Computed values

r2SCAN+rVV10 predicts that K2TeI2Cl4 (I4/m, #87) has a field gradient Vzz (K) of -0.91 ×10²¹ V/m², a field gradient's asymmetry (K) of 0.00, a quadrupole coupling size (K) of 1.33 MHz, a highest NQR line (K) of 0.664 MHz, a field gradient Vzz (Te) of -22.2 ×10²¹ V/m² and a field gradient's asymmetry (Te) of 0.00. r2SCAN+rVV10 gives K2SrInAs2 (Pmc21, #26) a field gradient Vzz (Sr) of 6.91 ×10²¹ V/m², a field gradient's asymmetry (Sr) of 0.15, a quadrupole coupling size (Sr) of 50.9 MHz, a highest NQR line (Sr) of 8.47 MHz, a field gradient Vzz (In) of -4.06 ×10²¹ V/m² and a field gradient's asymmetry (In) of 0.89.